Simulation summary

When Pu (space group P63/mmc) is calculated with r²SCAN, the absorption cross section per particle volume (C_abs/V) for a small sphere immersed in water, 400 to 700 nm is 9.7 μm²/μm³ and the absorption cross section per particle volume (C_abs/V) for a small sphere immersed in water, 700 to 1350 nm is 2.6 μm²/μm³. When SiSe (space group C2) is calculated with r²SCAN+rVV10, the absorption cross section per particle volume (C_abs/V) for a small sphere immersed in water, 400 to 700 nm is 3.2 μm²/μm³ and the absorption cross section per particle volume (C_abs/V) for a small sphere immersed in water, 700 to 1350 nm is 1.4 μm²/μm³. When ScNi5P (space group P4/mmm) is calculated with r²SCAN, the absorption cross section per particle volume (C_abs/V) for a small sphere immersed in water, 400 to 700 nm is 14 μm²/μm³ and the absorption cross section per particle volume (C_abs/V) for a small sphere immersed in water, 700 to 1350 nm is 3.0 μm²/μm³. When Rb3Ag2SnCl9 (space group P-3m1) is calculated with r²SCAN+rVV10, the absorption cross section per particle volume (C_abs/V) for a small sphere immersed in water, 400 to 700 nm is 8.3 μm²/μm³ and the absorption cross section per particle volume (C_abs/V) for a small sphere immersed in water, 700 to 1350 nm is 3.6 μm²/μm³. When C14 Laves phase KAg2 is calculated with r²SCAN, the absorption cross section per particle volume (C_abs/V) for a small sphere immersed in water, 400 to 700 nm is 39 μm²/μm³ and the absorption cross section per particle volume (C_abs/V) for a small sphere immersed in water, 700 to 1350 nm is 9.8 μm²/μm³. We ran r²SCAN on ScCo2B2 (space group I4/mmm) and found that its absorption cross section per particle volume (C_abs/V) for a small sphere immersed in water, 400 to 700 nm is 17 μm²/μm³ and its absorption cross section per particle volume (C_abs/V) for a small sphere immersed in water, 700 to 1350 nm is 6.3 μm²/μm³. We ran r²SCAN on Sc4Ru7Ge6 (space group Im-3m) and found that its absorption cross section per particle volume (C_abs/V) for a small sphere immersed in water, 400 to 700 nm is 11 μm²/μm³ and its absorption cross section per particle volume (C_abs/V) for a small sphere immersed in water, 700 to 1350 nm is 4.6 μm²/μm³. When La2IrZn16 (space group R3m) is calculated with r²SCAN, the absorption cross section per particle volume (C_abs/V) for a small sphere immersed in water, 400 to 700 nm is 15 μm²/μm³ and the absorption cross section per particle volume (C_abs/V) for a small sphere immersed in water, 700 to 1350 nm is 4.0 μm²/μm³. We ran r²SCAN on PdCu3 (space group I4/mmm) and found that its absorption cross section per particle volume (C_abs/V) for a small sphere immersed in water, 400 to 700 nm is 22 μm²/μm³ and its absorption cross section per particle volume (C_abs/V) for a small sphere immersed in water, 700 to 1350 nm is 4.9 μm²/μm³. When SrPt6Ga4 (space group P-6m2) is calculated with r²SCAN, the absorption cross section per particle volume (C_abs/V) for a small sphere immersed in water, 400 to 700 nm is 16 μm²/μm³ and the absorption cross section per particle volume (C_abs/V) for a small sphere immersed in water, 700 to 1350 nm is 5.4 μm²/μm³. We ran r²SCAN on Fe3Ni2 (space group Immm) and found that its absorption cross section per particle volume (C_abs/V) for a small sphere immersed in water, 400 to 700 nm is 14 μm²/μm³ and its absorption cross section per particle volume (C_abs/V) for a small sphere immersed in water, 700 to 1350 nm is 5.3 μm²/μm³. We ran r²SCAN on Sr2Zn3Al (space group Cm) and found that its absorption cross section per particle volume (C_abs/V) for a small sphere immersed in water, 400 to 700 nm is 21 μm²/μm³ and its absorption cross section per particle volume (C_abs/V) for a small sphere immersed in water, 700 to 1350 nm is 5.1 μm²/μm³. We ran r²SCAN on Ca4PtAg3 (space group P4/mmm) and found that its absorption cross section per particle volume (C_abs/V) for a small sphere immersed in water, 400 to 700 nm is 42 μm²/μm³ and its absorption cross section per particle volume (C_abs/V) for a small sphere immersed in water, 700 to 1350 nm is 6.6 μm²/μm³. We ran r²SCAN on bcc Nd and found that its absorption cross section per particle volume (C_abs/V) for a small sphere immersed in water, 400 to 700 nm is 21 μm²/μm³ and its absorption cross section per particle volume (C_abs/V) for a small sphere immersed in water, 700 to 1350 nm is 5.9 μm²/μm³. We ran r²SCAN+rVV10 on YIrBi (space group F-43m) and found that its absorption cross section per particle volume (C_abs/V) for a small sphere immersed in water, 400 to 700 nm is 13 μm²/μm³ and its absorption cross section per particle volume (C_abs/V) for a small sphere immersed in water, 700 to 1350 nm is 12 μm²/μm³. We ran r²SCAN+rVV10 on TiTe2 (space group P63mc) and found that its absorption cross section per particle volume (C_abs/V) for a small sphere immersed in water, 400 to 700 nm is 13 μm²/μm³ and its absorption cross section per particle volume (C_abs/V) for a small sphere immersed in water, 700 to 1350 nm is 7.8 μm²/μm³. We ran r²SCAN on DyPtGe2 (space group Immm) and found that its absorption cross section per particle volume (C_abs/V) for a small sphere immersed in water, 400 to 700 nm is 12 μm²/μm³ and its absorption cross section per particle volume (C_abs/V) for a small sphere immersed in water, 700 to 1350 nm is 6.0 μm²/μm³. When LaPtZn (space group P-6m2) is calculated with r²SCAN, the absorption cross section per particle volume (C_abs/V) for a small sphere immersed in water, 400 to 700 nm is 24 μm²/μm³ and the absorption cross section per particle volume (C_abs/V) for a small sphere immersed in water, 700 to 1350 nm is 4.7 μm²/μm³. When Mg2Co5B4 (space group Fmmm) is calculated with r²SCAN, the absorption cross section per particle volume (C_abs/V) for a small sphere immersed in water, 400 to 700 nm is 16 μm²/μm³ and the absorption cross section per particle volume (C_abs/V) for a small sphere immersed in water, 700 to 1350 nm is 5.3 μm²/μm³. We ran r²SCAN on Rh4AuZn5 (space group P4/mmm) and found that its absorption cross section per particle volume (C_abs/V) for a small sphere immersed in water, 400 to 700 nm is 19 μm²/μm³ and its absorption cross section per particle volume (C_abs/V) for a small sphere immersed in water, 700 to 1350 nm is 6.2 μm²/μm³. We ran r²SCAN on SrPd4Pt2 (space group I4/mmm) and found that its absorption cross section per particle volume (C_abs/V) for a small sphere immersed in water, 400 to 700 nm is 20 μm²/μm³ and its absorption cross section per particle volume (C_abs/V) for a small sphere immersed in water, 700 to 1350 nm is 5.5 μm²/μm³. We ran r²SCAN+rVV10 on Sn4Te3S (space group R-3m) and found that its absorption cross section per particle volume (C_abs/V) for a small sphere immersed in water, 400 to 700 nm is 8.1 μm²/μm³ and its absorption cross section per particle volume (C_abs/V) for a small sphere immersed in water, 700 to 1350 nm is 1.8 μm²/μm³. When V5Mo2Ir (space group I4/mmm) is calculated with r²SCAN, the absorption cross section per particle volume (C_abs/V) for a small sphere immersed in water, 400 to 700 nm is 9.2 μm²/μm³ and the absorption cross section per particle volume (C_abs/V) for a small sphere immersed in water, 700 to 1350 nm is 3.4 μm²/μm³. When YSc2Zr3N6 (space group C2/m) is calculated with r²SCAN, the absorption cross section per particle volume (C_abs/V) for a small sphere immersed in water, 400 to 700 nm is 40 μm²/μm³ and the absorption cross section per particle volume (C_abs/V) for a small sphere immersed in water, 700 to 1350 nm is 4.3 μm²/μm³. We ran r²SCAN on CuPd2Te2 (space group Ibam) and found that its absorption cross section per particle volume (C_abs/V) for a small sphere immersed in water, 400 to 700 nm is 23 μm²/μm³ and its absorption cross section per particle volume (C_abs/V) for a small sphere immersed in water, 700 to 1350 nm is 5.4 μm²/μm³. When Zr2Cu3Zn4 (space group Fmmm) is calculated with r²SCAN, the absorption cross section per particle volume (C_abs/V) for a small sphere immersed in water, 400 to 700 nm is 15 μm²/μm³ and the absorption cross section per particle volume (C_abs/V) for a small sphere immersed in water, 700 to 1350 nm is 3.8 μm²/μm³. We ran r²SCAN on Hf3TiC2Sb2 (space group P3m1) and found that its absorption cross section per particle volume (C_abs/V) for a small sphere immersed in water, 400 to 700 nm is 18 μm²/μm³ and its absorption cross section per particle volume (C_abs/V) for a small sphere immersed in water, 700 to 1350 nm is 5.3 μm²/μm³. When MgGa8Al2 (space group P-1) is calculated with r²SCAN, the absorption cross section per particle volume (C_abs/V) for a small sphere immersed in water, 400 to 700 nm is 2.7 μm²/μm³ and the absorption cross section per particle volume (C_abs/V) for a small sphere immersed in water, 700 to 1350 nm is 0.71 μm²/μm³. When PtZnIn4 (space group P4/mmm) is calculated with r²SCAN, the absorption cross section per particle volume (C_abs/V) for a small sphere immersed in water, 400 to 700 nm is 11 μm²/μm³ and the absorption cross section per particle volume (C_abs/V) for a small sphere immersed in water, 700 to 1350 nm is 3.7 μm²/μm³. When SrCo2Al9 (space group P6/mmm) is calculated with r²SCAN, the absorption cross section per particle volume (C_abs/V) for a small sphere immersed in water, 400 to 700 nm is 9.8 μm²/μm³ and the absorption cross section per particle volume (C_abs/V) for a small sphere immersed in water, 700 to 1350 nm is 2.7 μm²/μm³. When Ni4SnAs3 (space group Imm2) is calculated with r²SCAN, the absorption cross section per particle volume (C_abs/V) for a small sphere immersed in water, 400 to 700 nm is 20 μm²/μm³ and the absorption cross section per particle volume (C_abs/V) for a small sphere immersed in water, 700 to 1350 nm is 4.7 μm²/μm³. We ran r²SCAN on YMg4Pt5 (space group P4/mmm) and found that its absorption cross section per particle volume (C_abs/V) for a small sphere immersed in water, 400 to 700 nm is 24 μm²/μm³ and its absorption cross section per particle volume (C_abs/V) for a small sphere immersed in water, 700 to 1350 nm is 3.7 μm²/μm³.